Computed values

PET-OMAD-S (machine-learned potential) predicts that MoN<sub>2</sub>Ti<sub>3</sub> (Imm2) has a unit cell volume (Z = 2) of 144.9 Å³ and a volume per atom of 12.08 Å³.

DFT-r2SCAN predicts that Ge<sub>2</sub>Sn<sub>2</sub>Sr (P-3m1) has a unit cell volume (5 atoms) of 140.5 Å³.

DFT-r2SCAN predicts that AgPt<sub>2</sub>Re (R-3m) has a conventional cell volume (hexagonal axes) of 185.2 Å³ and a number of formula units Z of 3.

PET-OMat-S (machine-learned potential) predicts that ordered Cd<sub>0.5</sub>Zn<sub>0.5</sub>Se<sub>0.25</sub>Te<sub>0.75</sub> (P3m1) has a unit cell volume of 251.0 Å³ and a number of atoms in the cell of 8.

PBE+U predicts that Cr<sub>3</sub>O<sub>10</sub>Sr<sub>5</sub> (I4/mmm) has a conventional cell volume (36 atoms) of 501.1 Å³.

DFT-r2SCAN gives indium monoselenide (Pnnm) a unit cell volume of 222.0 Å³, a number of atoms in the cell of 8 and a volume per atom of 27.75 Å³.

DFT-PBEsol predicts that NaCl-type magnesium selenide has a volume of the conventional unit cell (8 atoms) of 161.7 Å³ and a volume per atom of 20.21 Å³.

MS-PBEl gives Al<sub>2</sub>Ga<sub>2</sub>InSb<sub>5</sub> (Imm2) a cell volume V of 613.7 Å³, a number of formula units Z of 2 and a volume per atom of 30.69 Å³.

DFT-HSE06 predicts that ordered Zn<sub>4</sub>Al<sub>0.5</sub>Ga<sub>0.5</sub> (C2/m) (remark: doubtful: it relaxed to a cell whose proportions differ from the given one's by over 8%) has a unit cell volume (20 atoms) of 312.7 Å³ and a volume per atom of 15.63 Å³.

DFT-HSE06 gives CaFeO3 (P21/c) a unit cell volume (Z = 4) of 211.8 Å³ and a volume per atom of 10.59 Å³.

DFT-r2SCAN predicts that ordered K<sub>0.25</sub>Na<sub>0.75</sub>CN (Fmm2) has a cell volume V (48 atoms) of 833.8 Å³ and a volume per atom of 17.37 Å³.

DFT-r2SCAN gives LaPPt<sub>3</sub> (I4mm) a cell volume (10 atoms) of 183.2 Å³ and a volume per atom of 18.32 Å³.